Simulation summary

Calculations on Ag5Pt2 intermetallic (space group I4/mmm, #139) with r2SCAN yield a unit-cell volume (14 atoms) of 232.0 Å³ and a volume per atom of 16.57 Å³. Calculations on ordered BaS0.25Se0.75 (space group R-3m, #166) with LDA yield a unit-cell volume (hexagonal axes, 24 atoms) of 799.1 Å³. With r2SCAN, we obtain for RbLaMg7As6 (space group R3) a unit-cell volume (hexagonal axes, Z = 3) of 1098 Å³ and a volume per atom of 24.39 Å³. Calculations on Al2NP (space group P3m1, #156) with PET-OMAD-S (machine-learned potential) yield a unit-cell volume of 59.83 Å³, a number of formula units Z of 1 and a volume per atom of 14.96 Å³. Calculations on BaLa2NiS2 (space group P-3m1) with r2SCAN yield a unit-cell volume (6 atoms) of 167.6 Å³. With PBEsol, we obtain for aluminum vanadium carbide (AlVC2) (space group P3m1, #156) a unit-cell volume (Z = 2) of 83.63 Å³. Calculations on Zr3NbPd2 intermetallic (space group P4/mmm, #123) with MACE-MPA-0 (machine-learned potential) yield a unit-cell volume of 116.9 Å³ and a number of atoms in the cell of 6. With r2SCAN, we obtain for Ba3Mg2 (space group P4/mmm) a unit-cell volume of 470.2 Å³ and a number of formula units Z of 2. With r2SCAN, we obtain for SrCuAsF (space group P4/nmm, #129) a unit-cell volume (Z = 2) of 145.4 Å³. With r2SCAN, we obtain for scandium silver sulfide (ScAgS2) (space group P-42_1m, #113) a unit-cell volume of 154.9 Å³ and a number of formula units Z of 2. With r2SCAN, we obtain for CuHg intermetallic (space group P2_13, #198) a unit-cell volume (8 atoms) of 134.0 Å³. With PBEsol, we obtain for cesium thallium iridium bromide (Cs2TlIrBr6) (space group Fm-3m, #225) a unit-cell volume (Z = 4) of 1348 Å³. With r2SCAN+rVV10, we obtain for niobium phosphide (space group P-6m2, #187) a unit-cell volume of 31.84 Å³ and a number of atoms in the cell of 2. With HSE06, we obtain for CdZn3Se3Te (space group Pmm2) a unit-cell volume of 207.9 Å³, a number of formula units Z of 1 and a volume per atom of 25.98 Å³. With r2SCAN+rVV10, we obtain for cesium hexahydroperoxostannate (space group P-3, #147) a unit-cell volume of 245.9 Å³ and a number of formula units Z of 1. Calculations on Ca2Au3Sb3O8 (space group R32) with PBE yield a unit-cell volume (hexagonal axes, 48 atoms) of 734.8 Å³. With SevenNet-l3i5 (machine-learned potential), we obtain for Cd3SeTe2 (space group P-3m1, #164) a unit-cell volume of 162.3 Å³ and a number of formula units Z of 1. With PET-OMat-S (machine-learned potential), we obtain for ZrCuSiAs (space group P4/nmm, #129) a unit-cell volume (Z = 2) of 130.3 Å³ and a volume per atom of 16.29 Å³. Calculations on BaLaSb (space group I4/mmm) with WC yield a unit-cell volume (12 atoms) of 444.6 Å³. With PBEsol, we obtain for Sr4Ca2Pt3Li3 intermetallic (space group P1, #1) a unit-cell volume (Z = 1) of 359.6 Å³. With r2SCAN, we obtain for yttrium magnesium nitride (Y3Mg3N5) (space group R3m, #160) a unit-cell volume (hexagonal axes) of 452.8 Å³ and a number of formula units Z of 3. Calculations on rubidium nickel phosphide (Rb2NiP2) (space group Cmcm, #63) with r2SCAN yield a unit-cell volume of 538.8 Å³ and a number of formula units Z of 4. Calculations on TaV5 (space group P-3m1) with PBEsol yield a unit-cell volume (6 atoms) of 83.28 Å³ and a volume per atom of 13.88 Å³. Calculations on tantalum tungsten nitride (Ta2WN3) (space group P-62m, #189) with PBEsol yield a unit-cell volume (Z = 1) of 66.37 Å³.